First-principles data

* AgCu(BF4)2 (P-3m1), electrons: r²SCAN + SOC (remark: The undoped crystal's own electrons and holes change the coefficient by 10 μV/K or more up to 10¹⁸ per cm³ at 900 K, and the second set's often at heavier doping and lower temperature too. Those values hang on the gap, and on giving electrons and holes the same relaxation time. r2SCAN usually makes a gap too narrow. HSE06 gives these bands a gap of 3.28 eV) Seebeck coefficient at 300 K (doping 1e+18 per cm³) -445 μV/K, Seebeck coefficient at 300 K (doping 1e+19 per cm³) -251 μV/K, Seebeck coefficient at 300 K (doping 1e+20 per cm³) -91 μV/K, Seebeck coefficient at 300 K (doping 1e+21 per cm³) -21 μV/K